DFT results

r2SCAN+rVV10 gives C12H15N5O3 (P-1) a nearest neighbours (H–N) of 1.03 Å, a nearest neighbours (C–H) of 1.08 Å, a nearest neighbours (C–N) of 1.16 Å, a nearest neighbours (C–O) of 1.22 Å and a nearest neighbours (C–C) of 1.39 Å.